Calculated properties

Task: estimate the r²SCAN+U result for a neutral missing O atom (Va_O) in TiV₂O₄ (#227) (O-rich regime).
Answer: energy of formation 6.2 eV

Task: estimate the DFT-r2SCAN result for a neutral missing Pt atom (v_Pt) in PtCu₃ (#221) (Pt-rich regime).
Answer: energy of formation 2.0 eV

Q: What does r²SCAN+U give for a neutral missing Ni atom (v_Ni) in Cu₃NiO(PO₄)₂ (#14) (Ni-rich regime)?
A: The energy of formation is 4.6 eV.

Q: What does DFT-HSE06 give for a neutral missing La atom (v_La) (13-fold site) in La₉Co₂Sn₃ (#164) (vs. pure elements, 28 atoms/cell) (remark: doubtful: it includes the strain energy of another functional's geometry)?
A: The energy of formation is 1.3 eV.